DFT results

Compound; Space group; System; Theory; Remark; Result
monoclinic EuPt2Si2; C2/m; -; DFT-HSE06; -; "density of states within about 0.4 eV of the Fermi energy 0.384 states/eV per atom; largest atomic spin magnetic moment 6.908 μ_B"
monoclinic Cl5FeI; C2/c; -; r²SCAN+U+rVV10; -; magnetisation μ_0M 0.22 T
rhombohedral Ru4Sc3Ti; R-3m; -; DFT-r2SCAN; -; "interband part of Im ε(ω) at a photon energy of 0.5 eV 29; interband part of Im ε(ω) at a photon energy of 0.75 eV 16; interband part of Im ε(ω) at a photon energy of 1 eV 6.3; interband part of Im ε(ω) at a photon energy of 1.25 eV 3.6; interband part of Im ε(ω) at a photon energy of 1.5 eV 7.5; interband part of Im ε(ω) at a photon energy of 2 eV 17"
rhombohedral Au4HgP10; R3m; -; DFT-r2SCAN; -; calculated band gap including spin-orbit coupling 0.00 eV
hexagonal NiP2Zr2; P63/mmc; -; DFT-r2SCAN; -; E_form -1.4 eV atom⁻¹
IBr; P21/c; at 1 GPa; HSE06+D3(BJ); doubtful: it relaxed to a cell whose proportions differ from the given one's by over 8%; lowest zone-center optical phonon frequency (negative if imaginary) 21.74 cm^-1
amorphous Fe–Nb–B (60 at.% Fe, 15 at.% Nb and 25 at.% B); -; -; DFT-r2SCAN; "a learned potential made the glass; this method failed its lab check"; phonon thermal conductivity at room temperature 0.76 W/m-K
monoclinic Ni2Pt; C2/m; (001) surface plane, terminated by Ni over Pt; DFT-r2SCAN; -; work function 4.7 eV
tetragonal CaMg14MnO16; P4/mmm; -; DFT-HSE06; -; largest sphere-integrated Mn moment magnitude 4.19 μ_B
hexagonal ErHg3; P63/mmc; -; DFT-r2SCAN; -; "color coordinate L* 86; a* coordinate in CIELAB color space 3; b* 6; metric chroma C*_ab 6"
monoclinic LiO8Ta3; C2/c; W substitutional on Ta, Wyckoff 4e, x = 0, y = 0.67, z = 0.25; DFT-HSE06; -; "(+/0) CTL above the VBM 3.60 eV; (+/0) CTL below the CBM 1.38 eV; (0/-) CTL above the VBM 3.99 eV; (0/-) CTL below the CBM 0.99 eV; (-/2-) CTL above the VBM 4.63 eV; (-/2-) CTL below the CBM 0.36 eV"
orthorhombic Pr3Tl5; Cmcm; -; DFT-r2SCAN; -; "Pr 5d electron count per atom (filled states) 2.2; centre of gravity of the occupied Pr 5d states with respect to the Fermi energy -1.75 eV; Tl 6s electron count per atom (filled states) 1.3; centre of gravity of the occupied Tl 6s states with respect to the Fermi energy -6.46 eV; Tl 6p electron count per atom (filled states) 1.9; centre of gravity of the occupied Tl 6p states with respect to the Fermi energy -2.05 eV"
L10 NiPd; -; -; DFT-HSE06; -; calculated band gap 0.0 eV
cubic Fe7Ni; Im-3m; -; r²SCAN, from the optical spectrum; -; ħω_p (Drude) 5.92 eV
Bi12TeO20; I23; -; r²SCAN+rVV10; -; E_form -1.3 eV atom⁻¹
triclinic KMo6S10Se2; P-1; -; DFT-r2SCAN; -; "volumetric mass density 4.02 g cm⁻³; atomization energy per atom 4.54 eV atom⁻¹; N(E_F) 0.351 per eV per atom"